Simulation summary

| Crystal | Space group | Theory | Result |
|---|---|---|---|
| Ba4Nb4O11 | P4/mmm | r2SCAN | logarithmic average phonon frequency ω_log in r2SCAN 34.6 meV; λ_ep⟨(ħω)²⟩ with the r²SCAN functional 380 meV² |
| rhombohedral Ac3Os | R-3c | r2SCAN | logarithmic average phonon frequency ω_log in r2SCAN 6.3 meV; λ × mean-squared phonon energy 17 meV² |
| tetragonal TmGaSi | I41md | r2SCAN | logarithmic average phonon frequency ω_log in r2SCAN 13.2 meV; λ_ep⟨(ħω)²⟩ with the r²SCAN functional 102 meV² |